With r2SCAN, we obtain for the (C_{i}–Mg_{C}) defect complex in carbon (Fd-3m, cubic) (remark: Mg_C–C_i(+2) has rearranged away from the named sites) a binding energy E_b (positive = bound) for (Mg_{C}-C_{i})•• formed from Mg_{C}• + C_{i}• of 7.48 eV.
Calculations on MnNiNaSe3 (P21/m, monoclinic) with r2SCAN yield a site-resolved magnetic moment (Ni) of -1.01 μB and a site-resolved magnetic moment (Mn) of 3.75 μB.
Calculations on PtCo5Ti6 (Immm, orthorhombic) with r2SCAN with spin–orbit coupling yield a spin-only saturation magnetization μ₀M_s of 0.42 T.
With r2SCAN, we obtain for BeNa4P2 (R-3m, rhombohedral) a valence-band hole effective mass within the ab plane of 1.4 mₑ and a c-axis hole mass m_h,c of 2.6 mₑ.